{"compound": "hexagonal NiPtCu₆", "space_group": "P6̄m2", "method": "r2SCAN meta-GGA", "cell volume (Z = 1) [Å³]": 95.52, "volume per atom [Å³]": 11.94}
{"compound": "triclinic K₂H₄CoS₂O₁₀", "space_group": "P1̄", "method": "MACE-MPA-0 (machine-learned potential)", "cell volume [Å³]": 235.4, "number of atoms in the cell": 19}
{"compound": "Ca2ThTe3S", "space_group": "Amm2", "method": "SevenNet-0 (machine-learned potential)", "cell volume [Å³]": 494.2, "number of formula units Z": 2}
{"compound": "monoclinic Cd₅PbSe₃S₂Te", "space_group": "Cm", "method": "DFT (PBE)", "cell volume [Å³]": 752.1, "number of atoms in the cell": 24}
{"compound": "trigonal ZnCdSSe", "space_group": "P3m1", "method": "PET-OMat-S (machine-learned potential)", "cell volume (4 atoms) [Å³]": 99.51, "volume per atom [Å³]": 24.88}
{"compound": "tetragonal Ru₂K₃OBr₁₀", "space_group": "I4/mmm", "method": "DFT (PBE)", "cell volume [Å³]": 1016, "number of formula units Z": 2}
{"compound": "trigonal NbLi₂As₂", "space_group": "P3̄m1", "method": "r2SCAN meta-GGA", "cell volume [Å³]": 86.20, "number of atoms in the cell": 5}
{"compound": "monoclinic BiSb₃Te₆", "space_group": "Cm", "method": "PBE+D3(BJ)", "cell volume (Z = 2) [Å³]": 640.3}
{"compound": "orthorhombic GaIn₃P₄", "space_group": "Amm2", "method": "PET-OMat-S (machine-learned potential)", "cell volume [Å³]": 400.3, "number of formula units Z": 2, "volume per atom [Å³]": 25.02}
{"compound": "monoclinic Ni₃Pd₂Pt₂Fe", "space_group": "P2/m", "method": "MACE-MPA-0 (machine-learned potential)", "cell volume [Å³]": 109.3, "number of atoms in the cell": 8}
{"compound": "tetragonal FeLiF₄", "space_group": "I4₁/amd", "method": "DFT (PBE)", "remark": "not the ground state", "cell volume [Å³]": 281.3, "number of formula units Z": 4}
{"compound": "trigonal Pb₃Sn₃Se₅Te", "space_group": "P3m1", "method": "MACE-MPA-0 (machine-learned potential)", "cell volume (12 atoms) [Å³]": 357.1}
{"compound": "rhombohedral Au₃Y₂Si", "space_group": "R3̄m", "method": "r2SCAN meta-GGA", "cell volume (hexagonal axes) [Å³]": 357.6, "number of formula units Z": 3}
{"compound": "monoclinic Cd₂Cs₂SSe₂", "space_group": "C2/m", "method": "HSE06 hybrid DFT", "cell volume [Å³]": 480.8, "number of formula units Z": 2, "volume per atom [Å³]": 34.34}
{"compound": "tetragonal MoWNb₂", "space_group": "P4/mmm", "method": "DFT (PBEsol)", "cell volume [Å³]": 65.59, "number of formula units Z": 1}
{"compound": "wurtzite-derived ZnSiN₂", "method": "PET-MAD-S 1.6 (machine-learned potential)", "cell volume [Å³]": 164.5, "number of formula units Z": 4}